First-principles data

Q: What does HSE06 give for a Sn_{Bi} center (site 1 of 3) in Bi4Se3O4 (No. 38) (12.5% Sn)?
A: The calculated E_LUMO − E_HOMO is 0.000 eV.

Q: What does PBEsol give for ZnHg2MgTe4 (No. 156)?
A: The calculated E_LUMO − E_HOMO is 0.159 eV.

Task: estimate the PBEsol+D3 result for a neutral P-on-As antisite (site 4 of 5) in In7GaP3As5 (P1) (32-atom cell).
Answer: calculated E_LUMO − E_HOMO 0.078 eV

Task: estimate the PBEsol result for a neutral Cu_{i} center in VBaKF6 (No. 156) (27-atom cell).
Answer: calculated E_LUMO − E_HOMO 0.000 eV

Q: What does rVV10 give for an In_{Ni} center in O1-nickel dioxide (No. 164) (1 in 9)?
A: The calculated E_LUMO − E_HOMO is 0.000 eV.

Q: What does PBEsol give for Si substituting for Ga (site 3 of 4) in Ga4Al3AsSb6 (Cm) (1 in 12)?
A: The calculated E_LUMO − E_HOMO is 0.000 eV.

Q: What does HISS give for Sb4Te3 (No. 166)?
A: The calculated E_LUMO − E_HOMO is 0.065 eV.

Q: What does HSE06 give for a neutral Va_{In} center in InFrO2 (No. 122) (32-atom cell)?
A: The calculated E_LUMO − E_HOMO is 0.000 eV, the net magnetic moment of the simulation cell (spin only) is 3 μB and the maximum site-projected spin moment is 0.590 μB.